Computed values

r2SCAN meta-GGA predicts that Ba2LuRuO6 (space group Fm-3m) has a mean phonon frequency (Ba) of 101 cm-1, a mean phonon frequency (Lu) of 144 cm-1, a mean phonon frequency (Ru) of 271 cm-1 and a mean phonon frequency (O) of 383 cm-1. r2SCAN meta-GGA gives K2NaCuF6 (space group Fm-3m) a mean phonon frequency (K) of 116 cm-1, a mean phonon frequency (Na) of 243 cm-1, a mean phonon frequency (Cu) of 293 cm-1 and a mean phonon frequency (F) of 266 cm-1.